First-principles data

| Compound | Case | Functional | Remark | Three-dimensional diffusion barrier [eV] |
|---|---|---|---|---|
| carbon | interstitial arsenic (As_i) diffusion, diamond-cubic, 1+ charge state, unpaired electrons: 2 | hybrid DFT (HSE06) | If the spin changes on the way, to 0 unpaired electrons, the barrier in r2SCAN could be as low as 7.98 eV; If the spin changes on the way, to 0 unpaired electrons, the barrier in HSE06 could be as low as 7.86 eV | 8.40 |